Calculated properties

Y3Te2Se [I4/mmm]; r²SCAN+SOC; DOS within ~0.2 eV of E_F 0.484 states/eV per atom
Hf3Mn2Ag [P4/mmm]; v2-sregTM; DOS within ~0.2 eV of E_F 0.697 states/eV per atom